PET-OMat-S (machine-learned potential) gives Ag2CdHgAs2S6 (space group P1) a unit cell volume of 283.4 Å³, a number of atoms in the cell of 12 and a volume per atom of 23.62 Å³.
r2SCAN+rVV10 predicts that tetragonal P2S8SrTh (space group P4_2/mbc, #135) has a unit cell volume (48 atoms) of 1188 Å³.
DFT-PBEsol gives orthorhombic GePb2Te4Zn (space group Cmmm, #65) a unit cell volume (16 atoms) of 468.1 Å³.
DFT-PBE gives tetragonal NaORb (space group P4/nmm, #129) a unit cell volume (6 atoms) of 143.1 Å³.
PET-OMAD-S (machine-learned potential) predicts that ZrNb2N3 (space group P-62m) has a unit cell volume (12 atoms) of 130.1 Å³.
PET-MAD-S 1.6 (machine-learned potential) gives orthorhombic Br2ClCs4F4I (space group Amm2, #38) a unit cell volume (24 atoms) of 754.5 Å³ and a volume per atom of 31.44 Å³.
PET-MAD-S 1.6 (machine-learned potential) predicts that tetragonal Cd3S4Zn (space group P-4m2, #115) has a unit cell volume of 190.3 Å³ and a number of atoms in the cell of 8.
DFT-PBE predicts that AlZrTaC3 (space group C2) has a unit cell volume (12 atoms) of 137.3 Å³ and a volume per atom of 11.44 Å³.
DFT-r2SCAN predicts that rhombohedral BaISbSr (space group R3m, #160) has a unit cell volume (hexagonal axes) of 519.8 Å³ and a number of formula units Z of 3.
MACE-MPA-0 (machine-learned potential) gives tetragonal NiPd8Pt3Tl4 (space group I4/mmm, #139) a unit cell volume of 547.3 Å³ and a number of formula units Z of 2.
PET-OMAD-S (machine-learned potential) gives YGe2 (space group C2/m) a unit cell volume (Z = 4) of 254.0 Å³ and a volume per atom of 21.16 Å³.
DFT-r2SCAN predicts that rhombohedral Ca4CuPt2 (space group R-3m, #166) has a unit cell volume (hexagonal axes) of 504.6 Å³ and a number of atoms in the cell of 21.
PET-OMat-S (machine-learned potential) gives FeCu (space group R-3m) a unit cell volume (hexagonal axes, 6 atoms) of 70.23 Å³.
r2SCAN+D3(BJ) predicts that Al2Sn4O11 (space group P-1) has a unit cell volume of 210.4 Å³ and a number of atoms in the cell of 17.
DFT-r2SCAN predicts that trigonal C16O4Ti19 (space group P-3m1, #164) has a unit cell volume (Z = 1) of 401.3 Å³ and a volume per atom of 10.29 Å³.
r2SCAN+rVV10+SOC gives tetragonal IrTaV2 (space group P4_2/mmc, #131) a unit cell volume of 117.3 Å³, a number of formula units Z of 2 and a volume per atom of 14.66 Å³.
DFT-r2SCAN gives TiPtCu2 (space group Cm) a unit cell volume (Z = 40) of 2184 Å³ and a volume per atom of 13.65 Å³.
EAM (force field) gives orthorhombic Co2NiPt (space group Cmmm, #65) a unit cell volume (Z = 2) of 94.06 Å³ and a volume per atom of 11.76 Å³.
r2SCAN+D3(BJ) predicts that triclinic C12H4F4Cl2Se2 (space group P-1, #2) has a unit cell volume (Z = 1) of 319.3 Å³ and a volume per atom of 13.30 Å³.
DFT-r2SCAN gives CaRuSiO5 (space group C2/c) a unit cell volume (Z = 4) of 370.6 Å³.
DFT-r2SCAN predicts that orthorhombic MnS3Sr2 (space group Pnma, #62) has a unit cell volume (Z = 4) of 578.6 Å³ and a volume per atom of 24.11 Å³.
SevenNet-l3i5 (machine-learned potential) predicts that CaMnF6 (space group C2/m) has a unit cell volume of 275.2 Å³ and a number of formula units Z of 2.
MACE-MPA-0 (machine-learned potential) gives tetragonal CoGeMo2Ni3Si5 (space group P4mm, #99) a unit cell volume (Z = 1) of 150.1 Å³ and a volume per atom of 12.51 Å³.
DFT-PBEsol predicts that cubic HfN4Zr3 (space group Pm-3m, #221) has a unit cell volume (8 atoms) of 93.47 Å³.